First-principles data

The (10-10) surface of YCuIn (space group P-62m) (6.4 Å film) was studied in r²SCAN, where its γ_surf equals 1.5 J/m2.
Within r²SCAN, stannite-type SnFeCu2Se4(101) surface (a half-occupied layer of Sn termination above Se) is found to have a γ_surf of 0.6 J/m2.
Pd8Mg(100) surface (space group I4/mmm, #139) (12.4 Å thick film) was studied in PET-OMAD-S (machine-learned potential), where its γ_surf equals 1.9 J/m2.
Within r²SCAN, the (110) surface of Mn7Ni4Al5 (space group P4mm) is found to have a γ_surf of 1.8 J/m2.
ZnIr2Ho2(011) surface (space group Immm, #71) was studied in r²SCAN, where its γ_surf equals 1.6 J/m2.
HgRb2GeSe4(100) surface (space group I-4, #82) (3.9 Å thick film) was studied in r²SCAN, where its γ_surf equals 0.2 J/m2.
The (001) surface of SrLa5Ni2N6 (space group P4mm) was studied in r²SCAN, where its γ_surf equals 0.8 J/m2.
Within GGA-PBEsol, Y2Mg(001) surface (space group Cmcm, #63) (13.5 Å thick film) is found to have a γ_surf of 1.0 J/m2.
The (110) surface of Ba5Bi2O2 (space group C2/m) was studied in r2SCAN+rVV10 (remark: perhaps lowered by a distortion), where its γ_surf equals 0.5 J/m2.
anti-Th3P4-type Y4Sb3(310) surface was studied in r²SCAN, where its γ_surf equals 1.0 J/m2.
Within r²SCAN, the (100) surface of LuHf3Be4Ge4 (space group Fmm2) is found to have a γ_surf of 2.0 J/m2.
Co2Mn5(111) surface (space group C2/m, #12) was studied in r²SCAN, where its γ_surf equals 2.1 J/m2.
beta-Zr2O9P2(100) surface (2 O termination above Zr2O5P2) was studied in r²SCAN, where its γ_surf equals 0.6 J/m2.
La2MgCa(110) surface (space group P4/mmm, #123) (5.7 Å thick film) was studied in r2SCAN+D3(BJ)-ATM, where its γ_surf equals 0.7 J/m2.
Within r²SCAN, Au5Cu6Pd(001) surface (space group P4/mmm, #123) is found to have a γ_surf of 1.0 J/m2.
Sr3RuC3N3(11-20) surface (space group P63/m, #176) (N termination above Sr (out of SrC), N, C (out of SrC), Sr and C) was studied in r²SCAN, where its γ_surf equals 0.7 J/m2.
La3Li12As7(001) surface (space group P1, #1) was studied in r²SCAN (remark: perhaps lowered by a distortion), where its γ_surf equals 0.7 J/m2.
Within r²SCAN, hexagonal La2O3(01-11) surface is found to have a γ_surf of 0.8 J/m2.
Within r²SCAN, MgNaBr2Cl(120) surface (space group Pnma, #62) is found to have a γ_surf of 0.3 J/m2.
Within r2SCAN+rVV10, Ti2Se9(10-1) surface (space group P-1, #2) (Se termination above Se and Se) is found to have a γ_surf of 0.2 J/m2.
Within r²SCAN, Mo6Mg4O15(010) surface (space group Fmm2, #42) (remark: may be polar) is found to have a γ_surf of 1.7 J/m2.
Cd3Se2Te(010) surface (space group Cc, #9) (7.6 Å thick film) was studied in PET-OMat-S (machine-learned potential), where its γ_surf equals 0.2 J/m2.
Within r²SCAN, Nb2TaHO3(001) surface (space group P4/mmm, #123) is found to have a γ_surf of 1.5 J/m2.
Within r²SCAN, Heusler InZrPd2(111) surface (a half-occupied layer of In termination above Pd) is found to have a γ_surf of 1.6 J/m2.
The (112) surface of Ga2GeSe (space group I-42d) was studied in r2SCAN+rVV10, where its γ_surf equals 0.9 J/m2.
Within r²SCAN, AuCu4Sc3(001) surface (space group P4/mmm, #123) is found to have a γ_surf of 1.6 J/m2.
PtRh2Ir(11-20) surface (space group R-3m, #166) (8.1 Å thick film) was studied in vdW-DF-cx (remark: doubtful: it includes the strain energy of another functional's geometry), where its γ_surf equals 3.2 J/m2.
Mn2GeC(20-23) surface (space group P63/mmc, #194) was studied in r²SCAN, where its γ_surf equals 1.4 J/m2.
Within r²SCAN, the (10-2) surface of BaPdF5 (space group C2/c) (ending in 2 F over BaPdF) is found to have a γ_surf of 0.5 J/m2.
HfHoB4(10-12) surface (space group P6/mmm, #191) was studied in r²SCAN, where its γ_surf equals 2.5 J/m2.
Within r²SCAN, Cr2Nb2C3(001) surface (space group Cmcm, #63) is found to have a γ_surf of 2.0 J/m2.
Within r²SCAN, PtTi6Sb(312) surface (space group Pm-3, #200) is found to have a γ_surf of 2.1 J/m2.